substitutional Zn on Ge or Si sites at the Ge/Si(110) interface, 1.59×10¹⁴ cm⁻²; r²SCAN; segregation energy relative to bulk silicon: -0.84 eV; segregation energy relative to bulk germanium: 0.11 eV; transfer energy from bulk Si to bulk Ge: -0.94 eV
Al in place of Si at the interface of WSi2(110) on Si(001), 0.56×10¹⁴ per cm²; r²SCAN (remark: an idealized interface; this method failed its lab check); segregation energy relative to bulk silicon: -1.40 eV; segregation energy from bulk WSi2: -0.36 eV; Δφ_Bn, doped minus clean interface: -0.02 eV
Te-for-N substitution at the TiN(111)/GaN(10-10) interface, 3.03×10¹⁴ cm⁻²; HSE06 (remark: the contact is strongly strained; the reference site may not be converged; a lone dopant may differ; an idealized interface; the same calculation in r2SCAN failed its lab check on Si and Ge); segregation energy from bulk GaN: -3.84 eV; segregation energy from bulk TiN: -4.76 eV; partitioning energy (bulk TiN minus bulk GaN): 0.92 eV
S substituting for As at the Al(001)/GaAs(001) interface, As-terminated, 1.56×10¹⁴ cm⁻²; HSE06 (remark: the reference site may not be converged; an idealized interface; the same calculation in r2SCAN failed its lab check on Si and Ge); segregation energy from bulk GaAs: -1.01 eV
Ga_Si at the C49-TiSi2(131)/Si(111) interface, 1.3×10¹⁴ cm⁻²; HSE06 (remark: an idealized interface; the same calculation in r2SCAN failed its lab check); segregation energy relative to bulk silicon: -1.06 eV; energy change on moving the dopant from bulk C49-TiSi2 to the interface: -0.16 eV; energy of the impurity in bulk C49-TiSi2 with respect to bulk silicon: -0.90 eV; Δφ_Bn, doped minus clean interface: -0.03 eV
Se substituting for As at the Pd(001)/GaAs(001) interface, 0.78×10¹⁴ cm⁻²; r²SCAN (remark: the reference site may not be converged; an idealized interface; this method failed its lab check on Si and Ge); segregation energy from bulk GaAs: -0.85 eV
Zn in place of Ge or Si at the interface of Si0.5Ge0.5 on Ge(001), 0.78×10¹⁴ per cm²; r²SCAN (remark: the alloy is an ordered stand-in); segregation energy relative to bulk germanium: 0.07 eV; segregation energy from bulk Si0.5Ge0.5: -0.31 eV
chlorine interstitial at the NiGe(101)/Ge(111) interface, 0.9×10¹⁴ cm⁻²; r²SCAN (remark: another sort of site lies lower; an idealized interface; this method failed its lab check); segregation energy relative to bulk germanium: -2.90 eV; segregation energy from bulk NiGe: -4.06 eV
O as an interstitial at the interface of Ge on Si(110), 1.59×10¹⁴ per cm²; r²SCAN; segregation energy relative to bulk silicon: -0.03 eV; segregation energy relative to bulk germanium: -1.59 eV; transfer energy from bulk Si to bulk Ge: 1.56 eV; shift in the band lineup of Ge with respect to Si: 0.00 eV
hydrogen on an interstitial interface site of a TiN(111) film on GaN(10-10), 0.76×10¹⁴ cm⁻²; r²SCAN (remark: the contact is strongly strained; the reference site may not be converged; an idealized interface; this method failed its lab check on Si and Ge); segregation energy from bulk GaN: -3.66 eV; segregation energy from bulk TiN: -3.53 eV
Li as an interstitial at the interface of Si0.5Ge0.5 on Si(110), 1.19×10¹⁴ per cm²; HSE06 (remark: the alloy is an ordered stand-in); segregation energy relative to bulk silicon: -0.09 eV; segregation energy from bulk Si0.5Ge0.5: 0.01 eV; solute partitioning energy from silicon into Si0.5Ge0.5: -0.10 eV